Within SevenNet-l3i5 (machine-learned potential), RbCN (R3m) is found to have a mean atomic volume of 22.6 Å3/atom.
A sulfur-site vacancy in Bi₂Se₂S (Pnma) (under the most favorable growth conditions for the defect) was studied in r²SCAN+rVV10 with HSE06 band edges, where its ΔE_f(q = +2) with the Fermi energy at the VBM equals -1.27 eV, its ΔE_f(q = +1) with the Fermi energy at the VBM equals 0.07 eV, its ΔE_f(q = 0) with the Fermi energy at the VBM equals 1.09 eV, its ΔE_f(q = -1) with the Fermi energy at the VBM equals 2.51 eV and its ΔE_f(q = -2) with the Fermi energy at the VBM equals 3.55 eV.
Within r²SCAN + SOC, As₂TeSe₂ (R3m) (remark: The undoped crystal's own electrons and holes change the coefficient by 10 μV/K or more up to 10¹⁸ per cm³ at 600 K and up to 10¹⁹ at 900 K, and the second set's often at heavier doping and lower temperature too. Those values, of which some even have their sign reversed, hang on the gap, and on giving electrons and holes the same relaxation time. r2SCAN usually makes a gap too narrow. HSE06 gives these bands a gap of 0.69 eV) is found to have a relaxation-time-normalized electrical conductivity of the undoped crystal parallel to the a axis at 300 K of 0.00018 ×10¹⁸ per Ω m s, a relaxation-time-normalized electrical conductivity of the undoped crystal parallel to the a axis at 600 K of 0.087 ×10¹⁸ per Ω m s, a relaxation-time-normalized electrical conductivity of the undoped crystal parallel to the a axis at 900 K of 0.94 ×10¹⁸ per Ω m s, an undoped conductivity σ along lattice vector c divided by scattering time τ at 300 K of 9.3e-05 ×10¹⁸ per Ω m s, an undoped conductivity σ along lattice vector c divided by scattering time τ at 600 K of 0.039 ×10¹⁸ per Ω m s and an undoped conductivity σ along lattice vector c divided by scattering time τ at 900 K of 0.40 ×10¹⁸ per Ω m s.
Within r²SCAN+rVV10, Rh substituting for Ni in MoNiAl10 (R-3) (1 in 4) is found to have an average DOS within approximately ±0.4 eV of the Fermi level of 0.460 states/eV per atom.
Tl3Bi3NpSe8 (R-3m) was studied in DFT-HSE06, where its computed band gap E_g equals 0.92 eV.
Within B3LYP, skutterudite cobalt triarsenide is found to have a computed direct band gap of 0.67 eV. Experiment gives it a band gap of 0.25 eV (skutterudite, approximate).
O on F's site in Na5Hf2F13 (C2/m) (site 2d at 0 0.5 0.5) was studied in r²SCAN with HSE06 band edges, where its FWHM at 300 K of the luminescence from electron capture by a centre of charge 0 equals 0.88 eV.
Within DFT-r2SCAN, molybdenum diphosphide (Cmc2₁) is found to have a root-mean-square displacement of molybdenum atoms along a at 298 K of 0.046 Å, a b-axis RMS displacement of Mo at 298 K of 0.047 Å, an rms vibrational amplitude of molybdenum in the c direction at 298 K of 0.048 Å, a root-mean-square displacement of phosphorus atoms along a at 298 K of 0.065 Å, a b-axis RMS displacement of P at 298 K of 0.057 Å and an rms vibrational amplitude of phosphorus in the c direction at 298 K of 0.058 Å.
Within DFT-r2SCAN, Ag3SeS (P-1) is found to have a N(E_F) of 0.21 per eV per atom.
AsP2O7 (P1) was studied in r²SCAN shifted to the HSE06 gap, where its zero-frequency electronic refractive index equals 1.72, its high-frequency dielectric constant equals 2.95, its refractive index at 589 nm equals 1.74, its birefringence Δn at long wavelengths equals 0.033, its Δn(589 nm) equals 0.036 and its Abbe's number equals 39.
Within HSE06 + SOC, p-type transport in ordered Ga₀.₂Al₀.₈Sb (Imm2) is found to have a maximum S²σ/τ at 300 K of 5.2 ×10¹⁰ W/(m K² s) and a maximum S²σ/τ at 600 K of 16 ×10¹⁰ W/(m K² s).
Within DFT-r2SCAN, Ca3LaPd2 (Pmc21) is found to have a Ca 3d PDOS at E_F (states/eV/Ca atom) of 0.47, a La 5d PDOS at E_F (states/eV/La atom) of 1.44, a La 4f PDOS at E_F (states/eV/La atom) of 0.096 and a Pd 4d PDOS at E_F (states/eV/Pd atom) of 0.11.